DFT-r2SCAN gives Al2YB2N5 (No. 44) a heat of formation of -1.0 eV per atom.

DFT-r2SCAN gives GaRh2Mg8 (No. 12) an average atomic basin volume of magnesium from Bader analysis of 7.3 Å³, an average atomic basin volume of rhodium from Bader analysis of 49.4 Å³ and an average atomic basin volume of gallium from Bader analysis of 44.1 Å³.

GW (G0W0 from r²SCAN) predicts that Al8P3As4Sb (Pm) has a computed VBM–CBM gap of 1.6 eV.

r²SCAN+rVV10 predicts that ZrCeBa2S6 (No. 14) has a Zr–S nearest-neighbor distance of 2.54 Å, a Ce–S nearest-neighbor distance of 2.68 Å and a Ba–S nearest-neighbor distance of 3.16 Å.

revPBE+D3 predicts that C14 Cr2Ti (No. 194) has an a of 4.806 Å and a lattice constant c of 7.698 Å. Measurements on it find a = 4.932, c = 7.961 Å (γ2, hexagonal high-temperature form, X-ray diffraction).

r²SCAN+rVV10 predicts that I41md TaAs(001) on F-43m GaP(100) has a minimum atom–atom distance between film and substrate of 2.38 Å.

r²SCAN+U gives SnGeVO6 (No. 102) a Pugh ratio (K/G) of 1.90, a longitudinal elastic wave velocity (vl) of 8.24 km/s, a transverse sound velocity of 4.59 km/s, an average elastic wave velocity vm of 5.11 km/s, a Debye temperature of 697 K and a κL,min of 2.0 W/m-K.

a dielectric-dependent hybrid + SOC gives the Sr0.5Pb0.5Sn0.75Ti0.25O3–Sr0.5Pb0.5SnO3 heterointerface, strained to Sr0.5Pb0.5SnO3 (001) a valence-band offset (Sr0.5Pb0.5Sn0.75Ti0.25O3 minus Sr0.5Pb0.5SnO3) of 0.120 eV, a computed bandgap of Sr0.5Pb0.5Sn0.75Ti0.25O3 of 3.990 eV and a computed bandgap of Sr0.5Pb0.5SnO3 of 3.290 eV.

PET-OMat-S (machine-learned potential) gives ordered HgS0.25Se0.5Te0.25 (No. 115) (on the lattice of Cd4SSe2Te) a softest optical mode frequency at q = 0 (negative if unstable) of 14.39 cm⁻¹.

DFT-HSE06 predicts that NaSi3Ge3 (No. 36) has a cell volume per atom of 20 Å³/atom.

r²SCAN+rVV10 predicts that PdSiTe4 (C2/m) has a shortest distance between atoms in adjacent layers of 3.71 Å.

DFT-r2SCAN gives TaY3O7 (No. 63) a density of 6.41 g/cm^3, a formation energy with respect to competing phases of -10 meV/atom and an E_coh per atom of 7.37 eV per atom.

r²SCAN+rVV10 predicts that SnMnTl2Se4 (No. 121) has a Sn–Se nearest-neighbor distance of 2.55 Å, a Mn–Se nearest-neighbor distance of 2.58 Å and a Tl–Tl nearest-neighbor distance of 3.36 Å.

DFT-r2SCAN predicts that Pa2N3H (No. 12) has an energy above the hull (EAH) of 0.0 meV/atom, an E_coh per atom of 6.65 eV per atom, a density of 10.6 g/cm^3 and a spin-orbit-corrected formation energy per atom of -1.767 eV per atom.

DFT-r2SCAN gives MgLi2Si (No. 216) a shear elastic modulus of 40 GPa and an elastic modulus of 94 GPa.

r²SCAN with HSE06 band edges gives the Mg_W defect in double perovskite WMgBa2O6 a zero-phonon transition energy for electron capture by the q = -3 defect of 1.93 eV, a reorganisation energy λ for electron capture by a centre of charge -3 of 0.74 eV, an avg. phonon energy (e⁻ capture at q = -3) of 51 meV, a lower limit on the Huang–Rhys factor for electron capture by a center of charge -3 of 14.4, a classical ΔEb for nonradiative electron capture at charge -3 of 0.48 eV and a PL peak position for radiative electron capture by the -3 charge state of 1.19 eV.